Simulation summary

Crystal	Space group	System	Theory	PL band width W(300 K) for electron capture by the 0 state [eV]
ScGa3N4	Cm	Mg on Ga's site, site 2a at 0.24 0 0.9	DFT-HSE06	0.51